When Ge7Si25 (P1) is calculated with r²SCAN, the hole Frohlich coupling is 0.001, the hole polaron binding is 0.018 meV, the hole polaron mass is 0.21 m_e and the mean longitudinal polar phonon is 18 meV. When Tm(SeO3)Cl (Pnma) is calculated with r²SCAN, the hole Frohlich coupling is 6.83 and the mean longitudinal polar phonon is 44 meV. When MgZrNi2Sb2 (No. 122) is calculated with r²SCAN, the hole Frohlich coupling is 0.140, the hole polaron binding is 4.4 meV, the hole polaron mass is 0.36 m_e and the mean longitudinal polar phonon is 31 meV. We ran r2SCAN+rVV10 and r2SCAN on C5H9N2O8Tb (No. 20) and found that its hole Frohlich coupling is 10.5 and its mean longitudinal polar phonon is 44 meV. When Ba5CaTe6 (C2/m) is calculated with r2SCAN+rVV10 and r2SCAN, the hole Frohlich coupling is 2.02, the hole polaron binding is 38 meV, the hole polaron mass is 0.86 m_e and the mean longitudinal polar phonon is 18 meV. We ran r²SCAN on Nb2Co2InSb (No. 122) and found that its hole Frohlich coupling is 0.215, its hole polaron binding is 8.2 meV, its hole polaron mass is 0.50 m_e and its mean longitudinal polar phonon is 38 meV. We ran r²SCAN on Ba2As6O11 (P1) and found that its hole Frohlich coupling is 8.27 and its mean longitudinal polar phonon is 38 meV. We ran r2SCAN+rVV10 and r2SCAN on Ba2GeS5 (No. 8) and found that its hole Frohlich coupling is 3.67, its hole polaron binding is 80 meV and its mean longitudinal polar phonon is 21 meV. When LiMoO2(PO4) (P21/c) is calculated with r²SCAN, the hole Frohlich coupling is 8.17 and the mean longitudinal polar phonon is 70 meV. We ran r²SCAN on NaNb3O8 (Pmmn) and found that its hole Frohlich coupling is 5.74 and its mean longitudinal polar phonon is 74 meV. We ran r²SCAN on Mg2MoO4(SeO3) (No. 4) and found that its hole Frohlich coupling is 4.25, its hole polaron binding is 285 meV, its hole polaron mass is 7.4 m_e and its mean longitudinal polar phonon is 63 meV. We ran r2SCAN+rVV10 and r2SCAN on CuAsO4 (C2/m) and found that its hole Frohlich coupling is 2.21, its hole polaron binding is 146 meV, its hole polaron mass is 6.2 m_e and its mean longitudinal polar phonon is 64 meV. When GeTa2O6 (No. 9) is calculated with r²SCAN, the hole Frohlich coupling is 3.68, the hole polaron binding is 302 meV and the mean longitudinal polar phonon is 78 meV. We ran r²SCAN on Hf(AsO4)F (No. 12) and found that its hole Frohlich coupling is 8.59 and its mean longitudinal polar phonon is 64 meV.